Formula & Symmetry & Theory & Unscreened plasma energy of free electrons [eV] & Least unscreened plasma energy over polarisations [eV] & Lowest plasmon [eV] & Plasmonic quality −ε1/ε2 at 633 nm & Sunlight absorbed by an opaque piece [%] & Daylight through a 10 nm film [%] \\
\hline
AgInGa & Pmmm, orthorhombic & DFT-r2SCAN & 6.66 & 6.25 & 12.08 & 0.58 & 24 & 14 \\
Zr$_{2}$NiIr & P2$_{1}$/m, monoclinic & DFT-r2SCAN & 3.88 & 3.29 & 14.23 & 0.03 & 41 & 21 \\